{"formula": "CrRhPtPd intermetallic", "sg": "P4mm", "xc": "PET-OMat-S (machine-learned potential)", "formation energy [eV/atom]": -0.1}
{"formula": "LiFe6Ge5", "sg": "R-3m", "xc": "r2SCAN meta-GGA", "formation energy [eV/atom]": -0.1}
{"formula": "K₈Zn₄Ge₄O₁₅(O₂)", "sg": "P2₁", "xc": "r2SCAN meta-GGA", "formation energy [eV/atom]": -1.8}
{"formula": "MoGe₃P₅", "sg": "P-3m1", "xc": "r2SCAN+rVV10", "formation energy [eV/atom]": -0.2}
{"formula": "La₄GeAs₂Te", "sg": "P2/m", "xc": "r2SCAN+rVV10", "formation energy [eV/atom]": -1.6}
{"formula": "samarium palladium phosphide (Sm₂PdP₂)", "sg": "P6₃/mmc", "xc": "r2SCAN meta-GGA", "formation energy [eV/atom]": -1.6}
{"formula": "ScTaCr₄ intermetallic", "sg": "F-43m", "xc": "PET-OMat-S (machine-learned potential)", "formation energy [eV/atom]": 0.0}
{"formula": "cobalt boride (Co₂₃B₆)", "sg": "Fm-3m", "xc": "r2SCAN meta-GGA", "formation energy [eV/atom]": -0.1}